{"formula": "a-Zn0.4Si0.33B0.27O1.465", "xc": "r2SCAN with HSE06's shift", "remark": "a learned potential made the glass", "theoretical Tauc gap [eV]": 4.535, "refractive index n at λ = 633 nm": 1.623}
{"formula": "a-Hf–Si–O (16.7 at.% Hf, 16.7 at.% Si and 66.7 at.% O)", "case": "Ce_Si defect, mean over sites", "xc": "HSE06 hybrid DFT", "remark": "this method failed its lab check; a learned potential made the glass", "E(0/-1) - E_VBM [eV]": 3.38, "E_CBM - E(0/-1) [eV]": 2.56}
{"formula": "K3NaO2", "sg": "P-4m2", "xc": "DFT (PBEsol)", "static dielectric constant": 14.2}
{"formula": "CrPd6Ga", "sg": "P4/mmm", "xc": "r2SCAN meta-GGA", "V/N [A^3/atom]": 14.7}